According to r2SCAN shifted to the HSE06 gap, AcGaRuO6 (P-31c) has a calculated excess of the optical onset over the energy gap of 0.07 eV, an absorption threshold for vertical transitions at α = 10 μm⁻¹ of 1.73 eV, an α at 589 nm (direct transitions only) of 2.8 per μm and an ideal solar conversion efficiency of a 0.5 micron thick PV cell without phonon-assisted absorption of 27.7 %.
According to HSE06, B incorporated on the Si sublattice paired with Na at an interstitial site in α-quartz SiO₂ (P3₂21, no. 154) (remark: the host may rearrange around B_Si–Na_i(-2); some electrons of B_Si–Na_i(-2) may be the host's own) has an E(0/-2) - E_VBM of 7.47 eV and an E_CBM - E(0/-2) of 0.32 eV.